According to AM05, zinc-blende CdSe (F-43m) has a volume of the conventional unit cell of 228.9 Å³, a number of atoms in the cell of 8 and a volume per atom of 28.61 Å³.
At the r²SCAN level, Al<sub>2</sub>C (P2<sub>1</sub>/m, #11) shows a unit cell volume (66 atoms) of 849.4 Å³.